With r²SCAN+rVV10 with HSE06 band edges, we obtain for a substitutional germanium impurity at the arsenic site in anorpiment (diarsenic trisulfide) (P-1) (site 2i at 0.06 0.14 0.33, in the growth that favours it most) a ΔEf(q = +1) with the Fermi energy at the VBM of 0.95 eV, a ΔEf(q = 0) with the Fermi energy at the VBM of 1.10 eV and a ΔEf(q = -1) with the Fermi energy at the VBM of 2.08 eV.

With r²SCAN+rVV10 with HSE06 band edges, we obtain for a tellurium vacancy defect in AgZn2AlTe4 (I-42m) (in the growth that favours it most) a ΔEf(q = +2) with the Fermi energy at the VBM of 1.60 eV, a ΔEf(q = +1) with the Fermi energy at the VBM of 2.74 eV, a ΔEf(q = 0) with the Fermi energy at the VBM of 2.42 eV, a ΔEf(q = -1) with the Fermi energy at the VBM of 3.88 eV, a ΔEf(q = -2) with the Fermi energy at the VBM of 5.47 eV and a ΔEf(q = -3) with the Fermi energy at the VBM of 8.08 eV.

Calculations on a substitutional nickel impurity at the germanium site in Sr3GeO5 (P4/ncc) (in the growth that favours it most) with r²SCAN with HSE06 band edges (remark: further charges may be stable) yield a ΔEf(q = 0) with the Fermi energy at the VBM of 0.96 eV, a ΔEf(q = -1) with the Fermi energy at the VBM of 2.09 eV, a ΔEf(q = -2) with the Fermi energy at the VBM of 5.11 eV, a ΔEf(q = -3) with the Fermi energy at the VBM of 9.73 eV and a ΔEf(q = -4) with the Fermi energy at the VBM of 15.16 eV.

Calculations on Se on Cd's site in Cd2TeSe (P-4m2) (in the growth that favours it most) with r²SCAN+rVV10 with HSE06 band edges (remark: further charges may be stable) yield a ΔEf(q = +2) with the Fermi energy at the VBM of 1.71 eV, a ΔEf(q = +1) with the Fermi energy at the VBM of 1.65 eV and a ΔEf(q = 0) with the Fermi energy at the VBM of 1.82 eV.